La2IrRhP2O2 (P-4m2, no. 115), V_O× defect (site 2 of 2), 32-atom simulation cell / DFT (PBEsol) / near-Fermi-level density of states (DOS, window half-width ≈ 0.4 eV): 0.458 states/eV per atom
Y4Hf3ZrPb4 (C2/m, no. 12) / optB88-vdW / near-Fermi-level density of states (DOS, window half-width ≈ 0.4 eV): 1.167 states/eV per atom
La4PdAg3 (P4/mmm, no. 123), Au_Ag defect (14-fold site), 1 in every 12 substituted / SG4 / near-Fermi-level density of states (DOS, window half-width ≈ 0.4 eV): 1.018 states/eV per atom
Co3Pd (P4/mmm, no. 123) / r2SCAN meta-GGA / near-Fermi-level density of states (DOS, window half-width ≈ 0.4 eV): 0.795 states/eV per atom / electron spin polarization in an energy window around E_F: -64.84 % / maximum spin magnetic moment on a single atom: 2.008 Bohr magnetons